First-principles data

Task: estimate the r2SCAN result for Ca$_{2}$MgAl$_{2}$Si$_{3}$O$_{12}$(010) surface [P$\bar{1}$] (terminated by 2 O over MgAlO$_{2}$).
Answer: outward relaxation of surface O atoms relative to the slab center 0.04 Å

Task: estimate the SevenNet-l3i5 (machine-learned potential) result for CeZnPb [P6$_{3}$/mmc].
Answer: second-order elastic constant C$_{44}$ 25.37 GPa, ν$_{H}$ 0.368, speed of sound (longitudinal, polycrystalline) 2.660 km/s, polycrystalline shear wave velocity 1.214 km/s and Debye temperature Θ$_{D}$ from the average sound velocity 138.6 K

Task: estimate the r2SCAN+rVV10 result for RbLuZnSe$_{3}$ [Cmcm].
Answer: effective mass of electrons along the crystallographic a axis 0.24 m₀, electron effective mass along [001] 1.1 m₀ and effective electron mass in the b direction 1.6 m₀

Task: estimate the r2SCAN result for Co$_{4}$Ir$_{5}$(001) surface [Immm] (terminated by 3 Ir over Co$_{2}$Ir and, on the other side, terminated by Co$_{2}$Ir over Co$_{2}$Ir).
Answer: avg. surface energy γ$_{s}$ 2.69 J m-2 and isotropic part of the mean tensile surface stress 2.7 N/m

Task: estimate the r2SCAN+U result for TlNi(SO$_{4}$)$_{2}$ [C2/m].
Answer: thallium electric field gradient (V$_{zz}$) -7.04 ×10²¹ V/m², thallium electric field gradient (EFG) asymmetry parameter 0.27, nickel electric field gradient (V$_{zz}$) -2.22 ×10²¹ V/m², nickel electric field gradient (EFG) asymmetry parameter 0.05, modulus of the nickel nuclear quadrupole coupling e²Qq/h 8.69 MHz and highest pure quadrupole resonance frequency of nickel 4.35 MHz

Q: What does r2SCAN give for YCo$_{4}$ [I4/mmm] (remark: metallic, and in good metals electrons carry most of the heat)?
A: The B/G is 2.50, the speed of sound (longitudinal) is 5.31 km/s, the transverse sound velocity is 2.71 km/s, the average sound velocity is 3.04 km/s, the Θ$_{D}$ is 368 K and the minimal lattice thermal conductivity (k$_{min}$) is 0.99 W m-1 K-1.

Q: What does r2SCAN+rVV10 give for K6RaBr8 [Fm-3m]?
A: The formation energy relative to the convex hull is 52 meV/atom, the energy of cohesion is 3.30 eV per atom, the density ρ is 3.19 g/cm^3 and the SOC-corrected formation energy is -2.031 eV per atom.

Task: estimate the r2SCAN result for the (100) surface of RuO2 [P42/mnm].
Answer: surface energy 1.73 J m-2

Q: What does r2SCAN give for La$_{2}$Au$_{3}$In$_{5}$ [Cmc2$_{1}$]?
A: The minimum Au–In interatomic distance is 2.78 Å and the minimum La–Au interatomic distance is 3.11 Å.

Q: What does r2SCAN give for Y$_{3}$Ir$_{2}$Ag [P4/mmm]?
A: The size of the spin moment per iridium atom with spin-orbit interaction included is 0.25 μB.

Q: What does r2SCAN give for Ga$_{3}$BN$_{4}$ [Cm] (remark: has imaginary modes)?
A: The phonon ω$_{min}$ (imaginary modes negative) is -214 cm⁻¹, the high-frequency edge of the phonon DOS is 954 cm⁻¹ and the highest longitudinal-optic mode frequency at the Brillouin zone centre is 954 cm⁻¹.

Task: estimate the HSE06 result for Ba$_{5}$Cr$_{3}$O$_{13}$ [P2$_{1}$].
Answer: calculated E$_{g}$^dir 1.70 eV

Q: What does MACE-MPA-0 (machine-learned potential) give for TiVGe [I4/mmm] (-0.5% uniaxial strain along [100]) (remark: without LO-TO splitting)?
A: The maximum zone-center phonon frequency (no LO-TO splitting) is 275 cm⁻¹.

Q: What does r2SCAN give for FeRhPd6 [P4/mmm]?
A: The total magnetic moment per atom is 0.84 Bohr magnetons per atom.

Q: What does HSE06 give for LiMg6Ga2AlTe9 [C222]?
A: The calculated band-gap energy is 1.05 eV.

Q: What does HSE06 give for ZnGa$_{4}$As$_{4}$S [R3m]?
A: The maximum directional lattice thermal conductivity κ$_{lat}$ at T = 300 K (BTE with HSE06 force constants) is 22.03 W m-1 K-1.

Task: estimate the r2SCAN+rVV10 result for K$_{4}$Dy$_{3}$PuS$_{8}$ [R$\bar{3}$m].
Answer: non-4f contribution to the total magnetic moment 5 μB per formula unit and magnetization excluding 4f moments 0.14 T

Task: estimate the r2SCAN+rVV10 result for Mg2P2Se6 [C2/m].
Answer: average frequency weighted by the Mg partial VDOS 216 cm⁻¹, average frequency weighted by the P partial VDOS 386 cm⁻¹ and average frequency weighted by the Se partial VDOS 141 cm⁻¹

Task: estimate the SG4 result for Ti8V [I4/mmm].
Answer: density of states within about 0.2 eV of the Fermi energy 2.056 states/eV per atom

Q: What does HSE06 + spin-orbit coupling give for hole carriers in RbInTe$_{2}$ [I4/mcm]?
A: The S (300 K, doping 1e+18 cm⁻³) is 489 uV/K, the S (300 K, doping 1e+19 cm⁻³) is 300 uV/K, the S (300 K, doping 1e+20 cm⁻³) is 153 uV/K and the S (300 K, doping 1e+21 cm⁻³) is 51 uV/K.

Task: estimate the r2SCAN result for Zr$_{2}$SeS$_{2}$ [C2/c].
Answer: width of the hyperbolic region 0.32 eV and average interband dielectric loss factor ε″ over the 800–2500 nm band 13

Q: What does r2SCAN+U+rVV10 and HSE06 give for Co(AsF$_{6}$)$_{2}$ [P$\bar{1}$]?
A: The ε$_{s}$ is 4.3.

Q: What does HISS give for NiSi$_{2}$ [Fm$\bar{3}$m] (+1.5% biaxial strain in the (110) plane)?
A: The calculated band-gap energy is 0.00 eV.

Task: estimate the r2SCAN result for Sc$_{3}$Zr$_{3}$RuTe$_{2}$ [P$\bar{6}$2m].
Answer: total DOS at the Fermi energy calculated with SOC 0.89 per eV per atom